Hf$_6$MnTe$_2$ (hafnium manganese telluride) (space group P-62m)
functional: r2SCAN meta-GGA
unit cell volume: 185.8 Å³
number of atoms in the cell: 9
volume per atom: 20.65 Å³

Pd$_5$SnSi (palladium tin silicide) (space group P4/mmm)
functional: DFT (PBEsol)
unit cell volume: 107.6 Å³
number of formula units Z: 1

Zn$_3$PbHg$_2$S$_6$ (zinc lead mercury sulfide) (space group P1)
functional: PBEsol0
volume of the conventional unit cell (Z = 1): 276.8 Å³

ilmenite-type ZnSnO$_3$ (space group R-3)
functional: r2SCAN meta-GGA
unit cell volume (hexagonal axes, 30 atoms): 343.7 Å³

Pa2Co (space group I4/mcm)
functional: r2SCAN meta-GGA
cell volume V: 237.6 Å³
number of formula units Z: 4
volume per atom: 19.80 Å³

Ga$_2$Sc$_2$PN$_3$ (space group I4/mmm)
functional: DFT (PBE)
volume of the unit cell: 204.5 Å³
number of formula units Z: 2

In$_3$AlSe$_5$S (space group P3$_1$)
functional: r²SCAN+rVV10
volume of the unit cell (30 atoms): 819.9 Å³

MoFe2 Laves phase (space group P63/mmc)
functional: r2SCAN meta-GGA
unit cell volume (12 atoms): 156.5 Å³

wolframite-type ScTaO$_4$ (space group P2/c)
functional: MACE-MPA-0 (machine-learned potential)
conventional cell volume: 143.7 Å³
number of formula units Z: 2

HoNiSb (space group F-43m)
functional: OFR2
cell volume (Z = 4): 244.6 Å³

Cr$_2$CO (space group R-3m)
functional: PET-OMat-S (machine-learned potential)
remark: not the ground state
unit cell volume (hexagonal axes, 12 atoms): 121.8 Å³

SnSi$_2$ (tin silicide) (space group P3m1)
functional: rev-vdW-DF2
unit cell volume: 304.9 Å³
number of atoms in the cell: 12